Calculated properties

Q: What does r2SCAN shifted to the HSE06 gap give for MgCr2SnSe6 (R3)?
A: The calculated absorption onset relative to the band gap is 0.37 eV, the direct-transition absorption onset at α = 10 × 10⁴ cm⁻¹ is 1.51 eV, the α_dir(589 nm) is 18 per μm and the ideal solar cell efficiency for a 0.5 μm thick absorber with direct absorption only is 20.8 %.

Task: estimate the r2SCAN meta-GGA result for Hf2ZrFe2Pd2As4 (Pm).
Answer: Pd 4d PDOS per atom integrated over occupied states 9.2, occupied Pd 4d band centre relative to EF -3.71 eV, As 4s PDOS per atom integrated over occupied states 1.5, occupied As 4s band centre relative to EF -12.14 eV, As 4p PDOS per atom integrated over occupied states 3.8 and occupied As 4p band centre relative to EF -4.22 eV